Calculations on Zn3 Zr1 (space group P63/mmc, hexagonal) with DFT-r2SCAN yield a unit cell volume (Z = 2) of 128.1 Å³ and a volume per atom of 16.01 Å³. With DFT-r2SCAN, we obtain for Cl9 K3 Mo2 (space group R3, rhombohedral) a cell volume (hexagonal axes, Z = 3) of 1118 Å³. Calculations on C2 Cr3 Mo3 N10 W6 (space group Cm, monoclinic) with PET-OMat-S (machine-learned potential) yield a unit cell volume (48 atoms) of 467.9 Å³. Calculations on Mg1 O4 V2 (space group P1, triclinic) with r2SCAN+U yield a cell volume V of 449.0 Å³, a number of formula units Z of 6 and a volume per atom of 10.69 Å³. With DFT-HSE06, we obtain for In3 Mg1 O1 (space group Pm-3m, cubic) a cell volume (Z = 1) of 112.3 Å³. With PET-OMat-S (machine-learned potential), we obtain for As3 Co1 Ni3 Pd2 (space group Amm2, orthorhombic) a cell volume V (Z = 2) of 242.0 Å³ and a volume per atom of 13.44 Å³. With DFT-r2SCAN, we obtain for CdIrNiPb (space group F-43m) a volume of the unit cell (Z = 4) of 270.3 Å³. With MACE-MPA-0 (machine-learned potential), we obtain for MnFeZn4 (space group Immm) a volume of the unit cell (12 atoms) of 166.1 Å³ and a volume per atom of 13.84 Å³. With DFT-r2SCAN, we obtain for Co1 Cu1 O4 Pd2 (space group P2/m, monoclinic) a cell volume of 85.20 Å³ and a number of formula units Z of 1. With DFT-PBE, we obtain for delta-WN (space group P-6m2) a conventional cell volume of 20.72 Å³ and a number of formula units Z of 1. Calculations on antiperovskite Ca3NBi (space group Pm-3m) with DFT-PBEsol yield a unit cell volume (Z = 1) of 114.3 Å³. Calculations on Cu1 Li1 S3 U1 (space group Cmcm, orthorhombic) with DFT-r2SCAN yield a conventional cell volume of 488.6 Å³ and a number of atoms in the cell of 24.